First-principles data

PBE+D3(BJ) gives As2Se3 (C2/m) (+4.5% biaxial strain in the (100) plane, other dimensions held) a ΔE vs. the undeformed cell of 28.14 meV atom⁻¹ and a mean in-plane stress (negative in compression) of 3.921 GPa.
PBE gives hexagonal cadmium(II) telluride (under +2.25% shear between [0001] and [1-100]) a ΔE vs. the undeformed cell of 0.641 meV atom⁻¹ and a shear stress σ_s of 0.255 GPa.